Task: estimate the DFT (r2SCAN) result for Si: silicon with 2 Al and 1 P added, and 4 Si removed, in charge state −2, structure df11d9.
Answer: energy change from the start -0.17 eV